Computed values

triclinic C₁₆H₁₄IN₃O₂ (P1, #1) by HSE06+D3(BJ) (remark: doubtful) → electron band mass 5.16 mₑ
HfRh2Al (Fm-3m) by DFT (LDA) → computed energy band gap 0.00 eV
orthorhombic Li₂MnH₅ (lithium manganese hydride) (Pmn2₁, #31) by DFT-r2SCAN → E(VB) − E(VB−1) in the spin channel of the valence-band maximum 0.00 eV
monoclinic Rb₂SrPuBr₆ (rubidium strontium plutonium bromide) (P2₁/c, #14) by r2SCAN+U → mean net atomic charge of Rb from Bader analysis 0.86 e, mean net atomic charge of Sr from Bader analysis 1.59 e, mean net atomic charge of Pu from Bader analysis 1.51 e, mean net atomic charge of Br from Bader analysis -0.81 e
monoclinic La-Ni-Cu compound LaNiCu (C2/m, #12) by DFT-r2SCAN → number of 5d electrons per lanthanum atom in filled states 2.4, occupied La 5d band center relative to the Fermi level -2.29 eV, number of 4f electrons per lanthanum atom in filled states 0.2, occupied La 4f band center relative to the Fermi level -1.80 eV, number of 3d electrons per nickel atom in filled states 8.9, occupied Ni 3d band center relative to the Fermi level -1.79 eV
monoclinic Ti-Co-Bi compound Ti₈Co₂Bi (C2/m, #12) by DFT-r2SCAN → average volume per atom 16.6 Å³/atom
rhombohedral Th₅Pa₃N₈ (thorium protactinium nitride) (R-3m, #166) by DFT-r2SCAN → average volume per atom 16.4 Å³/atom
TaAgAl2 (P4/mmm) by DFT-r2SCAN → unscreened intraband plasma energy 4.85 eV, minimum principal-axis bare plasma energy ħω_p,min 4.65 eV, lowest bulk plasmon energy 17.57 eV, opaque-surface solar absorptance α_sol 49 %, visible transmittance T_vis at a film thickness of 10 nm 28 %, spectral width of the hyperbolic regime 0.00 eV